DFT results

formula & space group & method & remark & net magnetic moment [μB per formula unit] \\
\hline
NbFeCo4 & F-43m & LDA (VWN) & another spin order may be lower & 5.99 \\
Tl$_2$SeBr$_6$ & No. 87 & HSEsol & - & 0.00 \\
Ag8In7NbTe8Se8 & C2 & r²SCAN+rVV10 & - & 0.00 \\
Ba$_6$Re$_2$N$_6$O & No. 148 & GGA-PBEsol & doubtful; other calculations of this phase find no net moment & 0.98 \\
GdLuCu$_2$Se$_4$ & No. 11 & r²SCAN+rVV10 & - & 0.00 \\
RbBaInTe$_3$ & No. 63 & GGA-PBE & - & 0.00 \\
LaMnTiSn$_2$ & No. 119 & AM05 & doubtful; another spin order may be lower & 1.96 \\
Ni3GeO5 & C2/m & r²SCAN+U & - & 0.00 \\
Fe5Al3 & Cmmm & BEEF-vdW & - & 7.64 \\
ZrCo$_7$Ga$_{16}$ & No. 139 & r²SCAN & - & 3.39 \\
Ge$_3$P$_2$ & No. 74 & r²SCAN & - & 0.00 \\
Li3CuF6 & R3 & HSE06 & doubtful: the cells may be in different spin or electronic states, so their differences needn't come from the stated change & 2.0 \\